| crystal | symmetry | functional | remark | result |
|---|---|---|---|---|
| NbTcBe$_{4}$ | F$\bar{4}$3m | DFT-r2SCAN | - | cell volume (Z = 4) 252.7 Å³ |
| Hg$_{3}$OCl$_{4}$ | P2$_{1}$3 | DFT-r2SCAN | - | volume of the unit cell (32 atoms) 808.3 Å³ |
| Ba$_{8}$In$_{8}$O$_{19}$ | Cm | DFT-r2SCAN | - | cell volume V 1217 Å³; number of atoms in the cell 70; volume per atom 17.38 Å³ |
| GaIn$_{5}$P$_{3}$Sb$_{3}$ | Pmm2 | DFT-r2SCAN | - | unit cell volume (12 atoms) 350.0 Å³ |
| BiAsTeSe$_{2}$ | R3m | r2SCAN+rVV10 | - | volume of the conventional unit cell (hexagonal axes, 15 atoms) 416.6 Å³ |
| HPd<sub>3</sub>Tm | P6<sub>3</sub>/mmc | DFT-r2SCAN | - | cell volume V 141.6 Å³; number of atoms in the cell 10 |
| ordered Sn$_{0.75}$Si$_{0.25}$O$_{2}$ | Cmmm | DFT (LDA) | - | unit cell volume 257.6 Å³; number of atoms in the cell 24 |
| ordered Ta$_{1.5}$Nb$_{0.5}$O$_{5}$ | P4mm | PET-OMat-S (machine-learned potential) | - | conventional cell volume 271.3 Å³; number of atoms in the cell 14 |
| C$_{15}$H$_{19}$BBr$_{2}$Fe | P$\bar{1}$ | r2SCAN+rVV10 | - | unit cell volume (76 atoms) 740.2 Å³ |
| diindium sulfide | Cmcm | DFT-r2SCAN | - | unit cell volume (12 atoms) 297.0 Å³; volume per atom 24.75 Å³ |
| ScPd$_{5}$Al$_{4}$ | P4/mmm | PET-OMat-S (machine-learned potential) | - | conventional cell volume (Z = 1) 152.6 Å³; volume per atom 15.26 Å³ |
| Ru2CoPdSi8 | R-3m | DFT-PBE | - | unit cell volume (hexagonal axes, Z = 3) 534.0 Å³; volume per atom 14.83 Å³ |
| Mg$_{2}$MoN$_{3}$ | Cmcm | DFT-r2SCAN | - | unit cell volume 281.0 Å³; number of formula units Z 4 |
| Sr2Bi2O2Te3 | C2/m | r2SCAN+rVV10 | - | conventional cell volume (18 atoms) 503.6 Å³; volume per atom 27.98 Å³ |
| CrPt2In | P4/mmm | DFT-HSE06 | - | conventional cell volume (Z = 1) 65.26 Å³; volume per atom 16.31 Å³ |
| EuTiN$_{2}$ | R$\bar{3}$m | DFT-r2SCAN | - | cell volume (hexagonal axes, Z = 3) 146.8 Å³ |
| elemental silicon-III | - | DFT-PBE | - | conventional cell volume 295.0 Å³; number of atoms in the cell 16 |
| KRh2P2 | I4/mmm | DFT-r2SCAN | - | volume of the unit cell (10 atoms) 199.5 Å³; volume per atom 19.95 Å³ |
| Sb$_{4}$O$_{5}$Cl$_{2}$ | P2$_{1}$/c | rev-vdW-DF2 | - | unit cell volume 437.6 Å³; number of atoms in the cell 22 |
| MgZn$_{2}$P$_{2}$ | R3m | DFT-r2SCAN | - | cell volume V (hexagonal axes) 289.1 Å³; number of formula units Z 3; volume per atom 19.27 Å³ |
| palladium diantimonide | C2/c | DFT-r2SCAN | - | volume of the conventional unit cell 312.1 Å³; number of formula units Z 4; volume per atom 26.01 Å³ |
| HfTi$_{2}$Te$_{6}$ | P$\bar{3}$1m | r2SCAN+D3(BJ) | - | cell volume V 254.0 Å³; number of atoms in the cell 9; volume per atom 28.23 Å³ |
| Mg$_{2}$HgZn$_{5}$S$_{8}$ | P3m1 | r2SCAN+rVV10 | - | cell volume (16 atoms) 333.1 Å³ |
| CuIn$_{2}$Si$_{2}$N$_{5}$ | P2$_{1}$ | DFT-r2SCAN | - | cell volume V (20 atoms) 234.4 Å³; volume per atom 11.72 Å³ |
| CdHgS$_{2}$ | Pmn2$_{1}$ | DFT-PBEsol | - | unit-cell volume 201.3 Å³; number of formula units Z 2; volume per atom 25.17 Å³ |
| Ge$_{2}$SeTe | R3m | DFT (LDA) | - | conventional cell volume (hexagonal axes) 301.0 Å³; number of formula units Z 3 |
| Pd8Sb | I4/mmm | DFT-r2SCAN | - | unit cell volume 277.4 Å³; number of formula units Z 2 |
| Pt2CoAl | P4/mmm | optPBE-vdW | - | conventional cell volume (Z = 1) 56.45 Å³; volume per atom 14.11 Å³ |
| MnFePtCo | P4mm | DFT-PBE | - | unit-cell volume (Z = 1) 53.15 Å³ |
| strontium zincate | Cmcm | optB88-vdW | - | unit-cell volume (16 atoms) 224.7 Å³ |
| L12 Pd$_{3}$Cu | - | DFT-PBE | - | unit cell volume (4 atoms) 58.20 Å³ |
| TiV$_{3}$Mo$_{2}$Ru$_{2}$N$_{4}$ | C2 | DFT-PBEsol | doubtful: it relaxed to a cell whose proportions differ from the given one's by over 8% | unit cell volume (24 atoms) 264.6 Å³ |